* Fm-3m Au(111) on Fm-3m RbI(100): r2SCAN+rVV10 shortest film–substrate distance 3.21 Å, interface dipole potential step ΔV 1.39 eV
* trigonal In$_{2}$Y$_{2}$SeS$_{3}$ in P3m1, #156: r2SCAN refractive index for light polarized perpendicular to the c axis 2.766, refractive index for polarisation parallel to the c-axis 2.911
* hexagonal MnTiC in P$\bar{6}$2m, #189: r2SCAN shear modulus 213 GPa, Young's modulus of elasticity 516 GPa, lateral contraction ratio ν 0.21, volumetric mass density 6.64 g/cm3, B 299 GPa, elastic anisotropy index Aᵁ 0.02
* B1 PbTe: HSE06 calculated direct gap E$_{g}$^dir 1.19 eV [observed: smallest direct gap = 0.32 eV (rocksalt, 300 K)]
* tetragonal AgCs$_{5}$Br$_{4}$ in I4/mmm, #139: r2SCAN+rVV10 electron effective mass m* 0.45 mₑ
* SrSiO3 in Pm-3m, Ir substituting for Si, 1 in 8: HSE06 (remark: doubtful: differences from other cells or methods may come from unequal k-meshes, smearings or other settings) max. atomic spin moment m$_{s}$ 0.618 μ_B
* orthorhombic TiBeK$_{2}$O$_{4}$ in Pca2$_{1}$, #29, (100) slab: r2SCAN+rVV10 specific surface energy 0.63 J/m^2
* Mo$_{2}$C(010) [Pbcn] deposited on Na$_{3}$OCl(100) [Pm$\bar{3}$m]: r2SCAN+rVV10 (remark: this method failed a lab check: work of separation) interfacial work of separation 2.07 J/m^2
* Ge2SiAs3 in C2/m, Se on As's site, site 4i at 0.34 0 0.33: DD-RSH-CAM (+/0) thermodynamic transition level above the valence band edge 1.07 eV, (+/0) thermodynamic transition level below the conduction band edge 0.04 eV
* Pt3Ga4 in C2/m: r2SCAN (remark: metallic, and in good metals electrons carry most of the heat) K/μ 3.20, P-wave velocity V$_{P}$ 3.37 km/s, S-wave velocity V$_{S}$ 1.58 km/s, average speed of sound 1.78 km/s, Debye temperature 202 K, minimal lattice thermal conductivity (k$_{min}$) 0.53 W/(m·K)
* orthorhombic BaS$_{2}$ in Immm, #71, under biaxial strain of +1.2% in the (010) plane: HSE06 lowest zone-center optical phonon frequency (negative if imaginary) 98.55 cm-1
* monoclinic Au$_{6}$Mg$_{5}$Y in P2/m, #10: r2SCAN volumetric mass density 10.3 g/cm3
* PtS in P42/mmc: r2SCAN Pt RMS displacement per axis at 298 K 0.075 Å, S RMS displacement per axis at 298 K 0.074 Å
* tetragonal AlCuCl$_{4}$ in I$\bar{4}$, #82: PBEsol lowest zone-center optical phonon frequency (negative if imaginary) 58.23 cm-1
* orthorhombic NiFe$_{4}$ in Fmmm, #69: r2SCAN imaginary part of the interband dielectric function averaged over 800–2500 nm 20.7, mean absorption cross section per unit volume of a small sphere in water at wavelengths from 700 to 1350 nm 5.9 μm² per μm³, mean absorption cross section per unit volume of a small sphere in water at wavelengths from 400 to 700 nm 15.4 μm² per μm³
* monoclinic Ca$_{6}$Sb$_{2}$AsP in P2$_{1}$/c, #14, O$_\text{Sb}$ center, at the allowed chemical potentials that minimize its formation energy: r2SCAN+rVV10 with HSE06 band edges energy of formation for net charge +1 with the electron chemical potential at the VBM 1.18 eV, energy of formation for net charge 0 with the electron chemical potential at the VBM 2.31 eV, energy of formation for net charge -1 with the electron chemical potential at the VBM 3.95 eV
* monoclinic Bi$_{2}$Ba$_{5}$O$_{10}$ in Cc, #9, N$_\text{O}$ center, site 4a: 0.32 0.07 0.13: HSE06 (+/0) thermodynamic transition level above the valence band edge 1.07 eV, (+/0) thermodynamic transition level below the conduction band edge 1.71 eV, (0/-) thermodynamic transition level above the valence band edge 1.92 eV, (0/-) thermodynamic transition level below the conduction band edge 0.87 eV
* monoclinic C$_{2}$H$_{9}$Ag$_{2}$N$_{2}$S$_{3}$Sb in Pc, #7: r2SCAN and r2SCAN+rVV10 (remark: signs depend on the cell's orientation) ionic Pockels tensor component r$_{11}$^ion 3.58 pm/V, ionic Pockels tensor component r$_{31}$^ion 1.69 pm/V, ionic Pockels tensor component r$_{53}$^ion 0.83 pm/V, ionic Pockels tensor component r$_{62}$^ion -0.41 pm/V, ionic Pockels tensor component r$_{13}$^ion 1.16 pm/V, ionic Pockels tensor component r$_{51}$^ion 0.36 pm/V
* TiAl0.5Ga0.5 in P4/mmm, random alloy: r2SCAN formation energy from the elements -0.49 eV/atom
* cubic GaIr$_{2}$Mg in Fm$\bar{3}$m, #225: r2SCAN real part of the relative permittivity at 633 nm 3.1, imaginary part of the relative permittivity at 633 nm 12
* K6I3Br2Cl in C2/m: r2SCAN+rVV10 volume per atom 38.0 Å³ per atom
* triclinic Mo$_{2}$TaTe$_{4}$ in P$\bar{1}$, #2, (001) slab: r2SCAN E$_{vac}$ − E$_{F}$ 4.88 eV
* rhombohedral GdRbS$_{2}$ in R$\bar{3}$m, #166, (0001) slab, terminated by half a layer of Rb, with S beneath, from the bulk band edges: HSE06 surface IP 2.27 eV
* Bi$_{2}$Se$_{3}$O$_{10}$(110) [C2/c] deposited on YOF(01$\bar{1}$2) [R$\bar{3}$m]: r2SCAN+rVV10 interfacial work of separation 0.60 J/m^2, shortest film–substrate distance 2.17 Å, interface dipole potential step ΔV 0.76 eV